First-principles data

GGA-PBEsol gives Fe2Pt5 (space group C2/c, #15) a mean current spin polarization ⟨P⟩ (e-ph scattering only) of 84 %, a largest phonon-limited transport spin polarisation along any direction of 87 %, a magnitude of the mean spin polarization P of the phonon-limited conductivity of 84 % and a lowest principal resistivity ρ_min at room temperature (phonon scattering only) of 18.20 μΩ cm.